Computed values

Task: estimate the r²SCAN result for TiNbV (P4/nmm).
Answer: CIE 1976 lightness 79, color coordinate a* 3, b* 3 and C* (CIELAB color) 5

Task: estimate the r²SCAN result for barium bismuthate (Imma).
Answer: CIE 1976 lightness 36, color coordinate a* -9, b* -15 and C* (CIELAB color) 17

Task: estimate the r²SCAN result for Fe6Sn6Zr (P6/mmm).
Answer: CIE 1976 lightness 78, color coordinate a* -1, b* 5 and C* (CIELAB color) 5

Task: estimate the r²SCAN result for Cu4LaP2 (R-3m).
Answer: CIE 1976 lightness 74, color coordinate a* 0.00, b* 5 and C* (CIELAB color) 5